Computed values

DFT (r2SCAN) predicts that Mg2Rh2Al (P4/mbm) has an E above hull of 94 meV atom⁻¹, an E$_{coh}$ per atom of 4.23 eV/atom, an electronic density of states at the Fermi level N(E$_F$) of 0.23 per eV per atom, a bare linear specific-heat coefficient γ$_b$ of 2.75 mJ/(mol K²) and a density ρ of 5.71 g/cm3. r²SCAN+U predicts that Ba3Fe2AlO9 (P-3m1) has an E above hull of 118 meV atom⁻¹, an electronic density of states at the Fermi level N(E$_F$) of 0.40 per eV per atom, a bare linear specific-heat coefficient γ$_b$ of 14.2 mJ/(mol K²) and a density ρ of 6.24 g/cm3. DFT (r2SCAN) gives intermetallic WCo (P6$_3$/mmc) an E above hull of 137 meV atom⁻¹, an E$_{coh}$ per atom of 6.21 eV/atom, an electronic density of states at the Fermi level N(E$_F$) of 0.53 per eV per atom, a bare linear specific-heat coefficient γ$_b$ of 2.52 mJ/(mol K²), a density ρ of 15.59 g/cm3 and a DFT+SOC formation energy of 0.147 eV/atom. DFT (r2SCAN) gives Sc2PdZn3 (Fmmm) an E above hull of 41 meV atom⁻¹, an E$_{coh}$ per atom of 3.29 eV/atom, an electronic density of states at the Fermi level N(E$_F$) of 0.49 per eV per atom, a bare linear specific-heat coefficient γ$_b$ of 6.96 mJ/(mol K²) and a density ρ of 6.40 g/cm3. DFT (r2SCAN) gives tungsten aluminum germanide (WAlGe) (F222) an E above hull of 57 meV atom⁻¹, an E$_{coh}$ per atom of 5.18 eV/atom, an electronic density of states at the Fermi level N(E$_F$) of 0.42 per eV per atom, a bare linear specific-heat coefficient γ$_b$ of 3.00 mJ/(mol K²), a density ρ of 10.48 g/cm3 and a DFT+SOC formation energy of -0.021 eV/atom. DFT (r2SCAN) predicts that ytterbium palladium germanide (Yb$_3$Pd$_4$Ge$_4$) (Immm) has an E above hull of 7 meV atom⁻¹, an E$_{coh}$ per atom of 4.30 eV/atom, an electronic density of states at the Fermi level N(E$_F$) of 1.06 per eV per atom, a bare linear specific-heat coefficient γ$_b$ of 27.6 mJ/(mol K²), a density ρ of 10.07 g/cm3 and a DFT+SOC formation energy of -0.864 eV/atom. DFT (r2SCAN) predicts that Pt$_5$GeP (P4/mmm) has an E above hull of 104 meV atom⁻¹, an E$_{coh}$ per atom of 5.40 eV/atom, an electronic density of states at the Fermi level N(E$_F$) of 0.39 per eV per atom, a bare linear specific-heat coefficient γ$_b$ of 6.44 mJ/(mol K²), a density ρ of 16.72 g/cm3 and a DFT+SOC formation energy of -0.258 eV/atom. DFT (r2SCAN) predicts that intermetallic Zr$_4$RhPt (I422) has an E above hull of 0.0 meV atom⁻¹, an E$_{coh}$ per atom of 6.36 eV/atom, an electronic density of states at the Fermi level N(E$_F$) of 1.26 per eV per atom, a bare linear specific-heat coefficient γ$_b$ of 17.82 mJ/(mol K²), a density ρ of 9.15 g/cm3 and a DFT+SOC formation energy of -0.716 eV/atom. DFT (r2SCAN) predicts that SrAu2 (P6/mmm) has an E above hull of 0.0 meV atom⁻¹, an E$_{coh}$ per atom of 3.67 eV/atom, an electronic density of states at the Fermi level N(E$_F$) of 0.29 per eV per atom, a bare linear specific-heat coefficient γ$_b$ of 2.04 mJ/(mol K²), a density ρ of 10.47 g/cm3 and a DFT+SOC formation energy of -0.779 eV/atom. DFT (r2SCAN) gives intermetallic Ho$_4$PdGa$_{12}$ (Im-3m) an E above hull of 0.0 meV atom⁻¹, an electronic density of states at the Fermi level N(E$_F$) of 0.18 per eV per atom, a bare linear specific-heat coefficient γ$_b$ of 7.1 mJ/(mol K²) and a density ρ of 8.57 g/cm3. DFT (r2SCAN) predicts that Y2NiGa (P21/m) has an E above hull of 43 meV atom⁻¹, an E$_{coh}$ per atom of 4.46 eV/atom, an electronic density of states at the Fermi level N(E$_F$) of 0.68 per eV per atom, a bare linear specific-heat coefficient γ$_b$ of 6.36 mJ/(mol K²) and a density ρ of 5.82 g/cm3. DFT (r2SCAN) gives intermetallic YbNiSn (Pnma) an E above hull of 0.0 meV atom⁻¹, an E$_{coh}$ per atom of 3.90 eV/atom, an electronic density of states at the Fermi level N(E$_F$) of 1.00 per eV per atom, a bare linear specific-heat coefficient γ$_b$ of 7.08 mJ/(mol K²), a density ρ of 9.68 g/cm3 and a DFT+SOC formation energy of -0.611 eV/atom. Experimentally, it has a Sommerfeld coefficient of 300 mJ/(mol K²). r²SCAN+rVV10 gives intermetallic Ba$_6$RhPt (Amm2) an E above hull of 51 meV atom⁻¹, an E$_{coh}$ per atom of 3.47 eV/atom, an electronic density of states at the Fermi level N(E$_F$) of 0.76 per eV per atom, a bare linear specific-heat coefficient γ$_b$ of 14.24 mJ/(mol K²), a density ρ of 5.44 g/cm3 and a DFT+SOC formation energy of -0.298 eV/atom. DFT (r2SCAN) predicts that intermetallic Nb$_{12}$PtGa$_3$ (Pmmm) has an E above hull of 29 meV atom⁻¹, an E$_{coh}$ per atom of 6.02 eV/atom, an electronic density of states at the Fermi level N(E$_F$) of 1.14 per eV per atom, a bare linear specific-heat coefficient γ$_b$ of 43.2 mJ/(mol K²), a density ρ of 9.16 g/cm3 and a DFT+SOC formation energy of -0.311 eV/atom. DFT (r2SCAN) predicts that AgGa3Al12 (P4/mmm) has an E above hull of 129 meV atom⁻¹, an E$_{coh}$ per atom of 3.28 eV/atom, an electronic density of states at the Fermi level N(E$_F$) of 0.36 per eV per atom, a bare linear specific-heat coefficient γ$_b$ of 13.6 mJ/(mol K²) and a density ρ of 3.98 g/cm3. r²SCAN+rVV10 predicts that Bi2SbAs (R-3m) has an E above hull of 67 meV atom⁻¹, an E$_{coh}$ per atom of 2.70 eV/atom, an electronic density of states at the Fermi level N(E$_F$) of 0.13 per eV per atom, a bare linear specific-heat coefficient γ$_b$ of 1.20 mJ/(mol K²), a density ρ of 8.81 g/cm3 and a DFT+SOC formation energy of 0.085 eV/atom. DFT (r2SCAN) predicts that La3Ru2Cu2Ge4 (Immm) has an E above hull of 14 meV atom⁻¹, an E$_{coh}$ per atom of 5.06 eV/atom, an electronic density of states at the Fermi level N(E$_F$) of 0.45 per eV per atom, a bare linear specific-heat coefficient γ$_b$ of 11.7 mJ/(mol K²) and a density ρ of 7.63 g/cm3. DFT (r2SCAN) gives intermetallic TaNb$_{12}$Al$_3$ (Pmmm) an E above hull of 7 meV atom⁻¹, an E$_{coh}$ per atom of 6.19 eV/atom, an electronic density of states at the Fermi level N(E$_F$) of 1.08 per eV per atom, a bare linear specific-heat coefficient γ$_b$ of 40.5 mJ/(mol K²), a density ρ of 8.10 g/cm3 and a DFT+SOC formation energy of -0.192 eV/atom. DFT (r2SCAN) predicts that chromium selenide (Cr$_5$Se$_6$) (P-31c) has an E above hull of 3 meV atom⁻¹, an E$_{coh}$ per atom of 3.75 eV/atom, an electronic density of states at the Fermi level N(E$_F$) of 0.37 per eV per atom, a bare linear specific-heat coefficient γ$_b$ of 9.6 mJ/(mol K²) and a density ρ of 5.59 g/cm3. DFT (r2SCAN) gives V3Fe (P4/mmm) an E above hull of 20 meV atom⁻¹, an E$_{coh}$ per atom of 4.74 eV/atom, an electronic density of states at the Fermi level N(E$_F$) of 0.69 per eV per atom, a bare linear specific-heat coefficient γ$_b$ of 6.52 mJ/(mol K²) and a density ρ of 6.86 g/cm3. DFT (r2SCAN) predicts that intermetallic Mg$_5$Rh$_2$Zn$_5$ (C2/m) has an E above hull of 111 meV atom⁻¹, an E$_{coh}$ per atom of 2.50 eV/atom, an electronic density of states at the Fermi level N(E$_F$) of 0.40 per eV per atom, a bare linear specific-heat coefficient γ$_b$ of 11.3 mJ/(mol K²) and a density ρ of 5.43 g/cm3. DFT (r2SCAN) gives CuTiTaS4 (Imma) an E above hull of 48 meV atom⁻¹, an E$_{coh}$ per atom of 5.23 eV/atom, an electronic density of states at the Fermi level N(E$_F$) of 0.45 per eV per atom, a bare linear specific-heat coefficient γ$_b$ of 7.42 mJ/(mol K²), a density ρ of 5.56 g/cm3 and a DFT+SOC formation energy of -1.173 eV/atom. DFT (r2SCAN) predicts that intermetallic Pd$_4$Pt$_5$Zn$_4$ (I4/m) has an E above hull of 19 meV atom⁻¹, an E$_{coh}$ per atom of 4.32 eV/atom, an electronic density of states at the Fermi level N(E$_F$) of 0.46 per eV per atom, a bare linear specific-heat coefficient γ$_b$ of 14.0 mJ/(mol K²), a density ρ of 14.6 g/cm3 and a DFT+SOC formation energy of -0.402 eV/atom. DFT (r2SCAN) predicts that magnesium nickel palladium nitride (MgNi$_2$PdN) (P4/mmm) has an E above hull of 66 meV atom⁻¹, an E$_{coh}$ per atom of 4.25 eV/atom, an electronic density of states at the Fermi level N(E$_F$) of 0.55 per eV per atom, a bare linear specific-heat coefficient γ$_b$ of 6.45 mJ/(mol K²) and a density ρ of 7.49 g/cm3.